Computed values

crystal & space group & case & method & remark & result \\
\hline
monoclinic MnZrSe3 & P2_1/m, No. 11 & at a temperature of 300 K & r2SCAN+rVV10 & - & phonon frequency below which 50% of the heat is carried 40 cm^-1; phonon frequency below which 90% of the heat is carried 127 cm^-1 \\
orthorhombic Mn3Ni2Pt3 & Immm, No. 71 & - & r2SCAN & - & fractional change in magnetic moment per fractional change in volume 0.52; bulk modulus (K) 186 GPa \\
rhombohedral MnSO3 & R-3, No. 148 & - & r2SCAN + SOC & - & magnetocrystalline anisotropy K -0.073 MJ/m³; magnetocrystalline anisotropy (MCA) -0.029 meV per magnetic atom \\
tetragonal FeCo7 & P4/mmm, No. 123 & - & r2SCAN + SOC & - & magnetocrystalline anisotropy K -0.38 MJ/m³; magnetocrystalline anisotropy (MCA) -0.026 meV per magnetic atom; μ₀M_spin 2.07 T \\
rhombohedral SrCdO2 & R-3m, No. 166 & - & r2SCAN & - & r2SCAN high-frequency relative permittivity 3.67 \\
Ce4N2Te2S & C2/m & - & r2SCAN & - & J_s 0.20 T; spin polarization at E_F 84 % \\
CaY3Ag4 & P4/mmm & - & phonons alone in r2SCAN, at 300 K & - & r2SCAN electron mean free path at 300 K, including any spin-orbit correction 7.1 nm; phonon-limited electrical resistivity at 300 K 18.02 micro-ohm cm \\
monoclinic Cs2Mg2SnTe4 & C2/m, No. 12 & - & r2SCAN+rVV10 & - & CBM effective mass 0.49 m_0 \\
tetragonal Fe4CoTl5 & P4/mmm, No. 123 & - & PBEsol & doubtful & magnetocrystalline anisotropy energy E_MCA (positive favors an easy axis) -0.049 meV/atom \\
hexagonal LiCaSn (11-20) surface & P-6m2, No. 187 & d_slab = 7.3 Å & mBEEF & - & average DOS within approximately ±0.2 eV of the Fermi level 0.287 states/eV per atom \\
monoclinic Y6As3P2Se & C2/m, No. 12 & - & r2SCAN & - & principal EFG component V_zz at the P site -0.31 ×10²¹ V/m²; (V_xx − V_yy)/V_zz at the P site 0.33; principal EFG component V_zz at the Se site -1.32 ×10²¹ V/m²; (V_xx − V_yy)/V_zz at the Se site 0.53 \\
monoclinic La2ScAlO6 & P2_1/c, No. 14 & N atom occupying an O lattice site, site 4e, (x, y, z) = (0.33, 0.23, 0.04), μ limit with the lowest defect E_form & r2SCAN with HSE06 band edges & further charges may be stable & formation energy in the +3 charge state with the Fermi level at the valence band maximum -2.04 eV; formation energy in the 0 charge state with the Fermi level at the valence band maximum 2.04 eV; formation energy in the -1 charge state with the Fermi level at the valence band maximum 4.14 eV \\